First-principles data

Within r2SCAN, tetragonal NiMgGe2 (P4/nmm, tetragonal) is found to have a N_3d(EF) of Ni in states/(eV·Ni atom) of 0.41, a N_4s(EF) of Ge in states/(eV·Ge atom) of 0.046 and a N_4p(EF) of Ge in states/(eV·Ge atom) of 0.30.
Fe2Ni3 (C2/m) was studied in r2SCAN, where its N_3d(EF) of Fe in states/(eV·Fe atom) equals 0.58 and its N_3d(EF) of Ni in states/(eV·Ni atom) equals 0.55.
Within r2SCAN, hexagonal In3CoY8 (P63mc, hexagonal) is found to have a N_4d(EF) of Y in states/(eV·Y atom) of 0.11, a N_3d(EF) of Co in states/(eV·Co atom) of 0.056, a N_5s(EF) of In in states/(eV·In atom) of 0.004 and a N_5p(EF) of In in states/(eV·In atom) of 0.054.
Within r2SCAN, orthorhombic Cu3PtPd4 (Immm, orthorhombic) is found to have a N_4d(EF) of Pd in states/(eV·Pd atom) of 1.03, a N_5d(EF) of Pt in states/(eV·Pt atom) of 1.05 and a N_3d(EF) of Cu in states/(eV·Cu atom) of 0.17.
monoclinic Ga3Rh2Sr4 (C2/m, monoclinic) was studied in r2SCAN, where its N_4d(EF) of Sr in states/(eV·Sr atom) equals 0.49, its N_4d(EF) of Rh in states/(eV·Rh atom) equals 0.40, its N_4s(EF) of Ga in states/(eV·Ga atom) equals 0.039 and its N_4p(EF) of Ga in states/(eV·Ga atom) equals 0.44.
orthorhombic SnPd2Ca2 (Immm, orthorhombic) was studied in r2SCAN, where its N_3d(EF) of Ca in states/(eV·Ca atom) equals 0.29, its N_4d(EF) of Pd in states/(eV·Pd atom) equals 0.22, its N_5s(EF) of Sn in states/(eV·Sn atom) equals 0.031 and its N_5p(EF) of Sn in states/(eV·Sn atom) equals 0.88.
PtBi2Te (Pnma) was studied in r2SCAN+rVV10, where its N_5d(EF) of Pt in states/(eV·Pt atom) equals 0.19, its N_6s(EF) of Bi in states/(eV·Bi atom) equals 0.022, its N_6p(EF) of Bi in states/(eV·Bi atom) equals 0.28, its N_5s(EF) of Te in states/(eV·Te atom) equals 0.017 and its N_5p(EF) of Te in states/(eV·Te atom) equals 0.14.
Within r2SCAN, monoclinic Al11FeCa (C2/m, monoclinic) is found to have a N_3d(EF) of Ca in states/(eV·Ca atom) of 0.29, a N_3d(EF) of Fe in states/(eV·Fe atom) of 1.01 and a N_3p(EF) of Al in states/(eV·Al atom) of 0.23.
Within r2SCAN+rVV10, tetragonal Pu2SbTe (P4/mmm, tetragonal) is found to have a N_6d(EF) of Pu in states/(eV·Pu atom) of 0.26, a N_5f(EF) of Pu in states/(eV·Pu atom) of 2.55, a N_5s(EF) of Sb in states/(eV·Sb atom) of 0.004, a N_5p(EF) of Sb in states/(eV·Sb atom) of 0.13, a N_5s(EF) of Te in states/(eV·Te atom) of 0.003 and a N_5p(EF) of Te in states/(eV·Te atom) of 0.042.
orthorhombic RuCoCe2 (Pmmn, orthorhombic) was studied in r2SCAN, where its N_5d(EF) of Ce in states/(eV·Ce atom) equals 0.63, its N_4f(EF) of Ce in states/(eV·Ce atom) equals 0.76, its N_3d(EF) of Co in states/(eV·Co atom) equals 0.29 and its N_4d(EF) of Ru in states/(eV·Ru atom) equals 0.18.
Within r2SCAN, monoclinic Co2FeHf8 (C2/m, monoclinic) is found to have a N_5d(EF) of Hf in states/(eV·Hf atom) of 0.53, a N_3d(EF) of Fe in states/(eV·Fe atom) of 0.43 and a N_3d(EF) of Co in states/(eV·Co atom) of 0.45.
Within r2SCAN, orthorhombic SnIn2Pt3Ce3 (Amm2, orthorhombic) is found to have a N_5p(EF) of Sn in states/(eV·Sn atom) of 0.45.
Within r2SCAN, orthorhombic AuHo (Cmcm, orthorhombic) is found to have a N_5d(EF) of Ho in states/(eV·Ho atom) of 0.89 and a N_5d(EF) of Au in states/(eV·Au atom) of 0.041.
Within r2SCAN+rVV10, orthorhombic HgAg2GeTe2Se2 (Fmm2, orthorhombic) is found to have a N_4p(EF) of Se in states/(eV·Se atom) of 0.005.
monoclinic Mo9Ta2 (C2/m, monoclinic) was studied in r2SCAN, where its N_5d(EF) of Ta in states/(eV·Ta atom) equals 0.33 and its N_4d(EF) of Mo in states/(eV·Mo atom) equals 0.41.
Within r2SCAN+U, cubic Mo4SrO12 (Im-3m, cubic) is found to have a N_4d(EF) of Sr in states/(eV·Sr atom) of 0.011, a N_4d(EF) of Mo in states/(eV·Mo atom) of 0.55 and a N_2p(EF) of O in states/(eV·O atom) of 0.053.
rhombohedral Sn2Ag2Ca2Ba (R-3m, rhombohedral) was studied in r2SCAN, where its N_5d(EF) of Ba in states/(eV·Ba atom) equals 0.15, its N_3d(EF) of Ca in states/(eV·Ca atom) equals 0.13, its N_4d(EF) of Ag in states/(eV·Ag atom) equals 0.013, its N_5s(EF) of Sn in states/(eV·Sn atom) equals 0.001 and its N_5p(EF) of Sn in states/(eV·Sn atom) equals 0.093.
rhombohedral Al2CuPt4Y (R-3m, rhombohedral) was studied in r2SCAN, where its N_4d(EF) of Y in states/(eV·Y atom) equals 0.66, its N_5d(EF) of Pt in states/(eV·Pt atom) equals 0.22, its N_3d(EF) of Cu in states/(eV·Cu atom) equals 0.15 and its N_3p(EF) of Al in states/(eV·Al atom) equals 0.40.
cubic PtBaGe (P213, cubic) was studied in r2SCAN, where its N_5d(EF) of Ba in states/(eV·Ba atom) equals 0.19, its N_5d(EF) of Pt in states/(eV·Pt atom) equals 0.11, its N_4s(EF) of Ge in states/(eV·Ge atom) equals 0.012 and its N_4p(EF) of Ge in states/(eV·Ge atom) equals 0.24.
Within r2SCAN, orthorhombic Pt3Co3Zr2 (Pmmm, orthorhombic) is found to have a N_4d(EF) of Zr in states/(eV·Zr atom) of 0.13, a N_3d(EF) of Co in states/(eV·Co atom) of 0.49 and a N_5d(EF) of Pt in states/(eV·Pt atom) of 0.080.
hexagonal Bi3Sc10Te3 (P-62m, hexagonal) was studied in r2SCAN, where its N_3d(EF) of Sc in states/(eV·Sc atom) equals 0.67, its N_6s(EF) of Bi in states/(eV·Bi atom) equals 0.003, its N_6p(EF) of Bi in states/(eV·Bi atom) equals 0.060, its N_5s(EF) of Te in states/(eV·Te atom) equals 0.004 and its N_5p(EF) of Te in states/(eV·Te atom) equals 0.052.
monoclinic FeS2O8 (C2/m, monoclinic) was studied in r2SCAN+U+rVV10, where its N_3d(EF) of Fe in states/(eV·Fe atom) equals 0.021, its N_3p(EF) of S in states/(eV·S atom) equals 0.002 and its N_2p(EF) of O in states/(eV·O atom) equals 0.20.
Within r2SCAN, CaRh6P4 (P-6m2) is found to have a N_3d(EF) of Ca in states/(eV·Ca atom) of 0.19, a N_4d(EF) of Rh in states/(eV·Rh atom) of 0.60 and a N_3p(EF) of P in states/(eV·P atom) of 0.27.
orthorhombic In3SbS2 (Pmn21, orthorhombic) was studied in r2SCAN+rVV10, where its N_5s(EF) of In in states/(eV·In atom) equals 0.23, its N_5p(EF) of In in states/(eV·In atom) equals 0.12, its N_5s(EF) of Sb in states/(eV·Sb atom) equals 0.044, its N_5p(EF) of Sb in states/(eV·Sb atom) equals 0.26 and its N_3p(EF) of S in states/(eV·S atom) equals 0.21.
tetragonal Sn4AgPd3Y2 (P-4m2, tetragonal) was studied in r2SCAN, where its N_4d(EF) of Y in states/(eV·Y atom) equals 0.66, its N_4d(EF) of Pd in states/(eV·Pd atom) equals 0.22, its N_4d(EF) of Ag in states/(eV·Ag atom) equals 0.079, its N_5s(EF) of Sn in states/(eV·Sn atom) equals 0.057 and its N_5p(EF) of Sn in states/(eV·Sn atom) equals 0.38.
Within r2SCAN, rhombohedral Zn2Cu3 (R-3m, rhombohedral) is found to have a N_3d(EF) of Cu in states/(eV·Cu atom) of 0.088 and a N_3d(EF) of Zn in states/(eV·Zn atom) of 0.007.
Within r2SCAN, tetragonal AgPd9Mn2 (P4/mmm, tetragonal) is found to have a N_3d(EF) of Mn in states/(eV·Mn atom) of 0.15, a N_4d(EF) of Pd in states/(eV·Pd atom) of 0.94 and a N_4d(EF) of Ag in states/(eV·Ag atom) of 0.066.
Ti5Ir4Zn (P4/mmm) was studied in r2SCAN, where its N_3d(EF) of Ti in states/(eV·Ti atom) equals 1.20, its N_5d(EF) of Ir in states/(eV·Ir atom) equals 0.70 and its N_3d(EF) of Zn in states/(eV·Zn atom) equals 0.019.
tetragonal Sn4GaPd3La2 (P-4m2, tetragonal) was studied in r2SCAN, where its N_5p(EF) of Sn in states/(eV·Sn atom) equals 0.30.
NaEuTl2 (Fm-3m) was studied in r2SCAN, where its N_5d(EF) of Eu in states/(eV·Eu atom) equals 0.44, its N_4f(EF) of Eu in states/(eV·Eu atom) equals 0.53, its N_6s(EF) of Tl in states/(eV·Tl atom) equals 0.044 and its N_6p(EF) of Tl in states/(eV·Tl atom) equals 0.53.
Within r2SCAN, tetragonal SnAl4Ga3Sr2 (P-4m2, tetragonal) is found to have a N_4d(EF) of Sr in states/(eV·Sr atom) of 0.15, a N_4s(EF) of Ga in states/(eV·Ga atom) of 0.042, a N_4p(EF) of Ga in states/(eV·Ga atom) of 0.19, a N_3p(EF) of Al in states/(eV·Al atom) of 0.15, a N_5s(EF) of Sn in states/(eV·Sn atom) of 0.086 and a N_5p(EF) of Sn in states/(eV·Sn atom) of 0.17.
orthorhombic AuNiF (Pmn21, orthorhombic) was studied in r2SCAN, where its N_3d(EF) of Ni in states/(eV·Ni atom) equals 0.43, its N_5d(EF) of Au in states/(eV·Au atom) equals 0.086 and its N_2p(EF) of F in states/(eV·F atom) equals 0.030.